Task: estimate the PBEsol+DMFT result for the (10-11) surface of Co2Cu2Al (R-3m) (4.4 Å film).
Answer: Sommerfeld constant 55.95 mJ/(mol K²)

Q: What does DFT (r2SCAN) give for RhIr3 (Pm-3m)?
A: The E_hull is 10 meV atom⁻¹, the E_coh per atom is 6.71 eV atom⁻¹, the electronic DOS g(EF) is 0.95 per eV per atom, the bare Sommerfeld coefficient is 8.96 mJ/(mol K²), the calculated density is 20.05 g/cm3 and the ΔHf (incl. SOC) is -0.023 eV atom⁻¹.

Q: What does r²SCAN+rVV10 give for ZnPSeS2 (C2/m)?
A: The CV at 50 K is 33.0 J/(mol K), the CV at 100 K is 67.0 J/(mol K), the CV at 200 K is 97.5 J/(mol K), the CV at 298 K is 109.5 J/(mol K), the CV at 600 K is 120.5 J/(mol K) and the CV at 1000 K is 123.0 J/(mol K).

Task: estimate the DFT (r2SCAN) result for Cr2Ni9Rh (P4/mmm).
Answer: E_hull 64 meV atom⁻¹, E_coh per atom 4.49 eV atom⁻¹, electronic DOS g(EF) 1.08 per eV per atom, bare Sommerfeld coefficient 30.5 mJ/(mol K²) and calculated density 9.01 g/cm3

Q: What does DFT (r2SCAN) give for SrPd4GaSn2 (R-3m)?
A: The E_hull is 86 meV atom⁻¹, the E_coh per atom is 4.07 eV atom⁻¹, the electronic DOS g(EF) is 0.42 per eV per atom, the bare Sommerfeld coefficient is 7.84 mJ/(mol K²), the calculated density is 8.41 g/cm3 and the ΔHf (incl. SOC) is -0.617 eV atom⁻¹.

Task: estimate the PBEsol+DMFT result for Co2Ni3Ag (P4/mmm).
Answer: Sommerfeld constant 154.74 mJ/(mol K²)

Experimentally, CoSb (P63/mmc) has a heat capacity of 51.2 J/(mol K) (290 to 373 K, mean over 17-100 C).
Q: What does DFT (r2SCAN) give for NiAs-type cobalt monoantimonide (CoSb)?
A: The CV at 50 K is 13.6 J/(mol K), the CV at 100 K is 32.0 J/(mol K), the CV at 200 K is 44.2 J/(mol K), the CV at 298 K is 47.2 J/(mol K), the CV at 600 K is 49.2 J/(mol K) and the CV at 1000 K is 49.6 J/(mol K).

Q: What does DFT (r2SCAN) give for Cu3Au2Zn6 (Imm2)?
A: The E_hull is 65 meV atom⁻¹, the E_coh per atom is 2.58 eV atom⁻¹, the electronic DOS g(EF) is 0.23 per eV per atom, the bare Sommerfeld coefficient is 5.9 mJ/(mol K²), the calculated density is 10.33 g/cm3 and the ΔHf (incl. SOC) is -0.102 eV atom⁻¹.

Q: What does DFT (r2SCAN) give for Y2MgCo2 (Immm)?
A: The E_hull is 66 meV atom⁻¹, the E_coh per atom is 3.94 eV atom⁻¹, the electronic DOS g(EF) is 0.55 per eV per atom, the bare Sommerfeld coefficient is 6.50 mJ/(mol K²) and the calculated density is 5.26 g/cm3.

Q: What does DFT (r2SCAN) give for Zr2CuIn (I4/mmm)?
A: The E_hull is 68 meV atom⁻¹, the E_coh per atom is 4.70 eV atom⁻¹, the electronic DOS g(EF) is 0.82 per eV per atom, the bare Sommerfeld coefficient is 7.76 mJ/(mol K²) and the calculated density is 7.71 g/cm3.

Task: estimate the DFT (r2SCAN) result for BaPd6Si4 (P-6m2).
Answer: E_hull 69 meV atom⁻¹, E_coh per atom 4.77 eV atom⁻¹, electronic DOS g(EF) 0.35 per eV per atom, bare Sommerfeld coefficient 9.0 mJ/(mol K²) and calculated density 8.26 g/cm3

Q: What does r²SCAN+rVV10 give for Y6VBi2 (P-62m)?
A: The E_hull is 15 meV atom⁻¹, the E_coh per atom is 4.52 eV atom⁻¹, the electronic DOS g(EF) is 0.53 per eV per atom, the bare Sommerfeld coefficient is 11.34 mJ/(mol K²), the calculated density is 6.36 g/cm3 and the ΔHf (incl. SOC) is -0.495 eV atom⁻¹.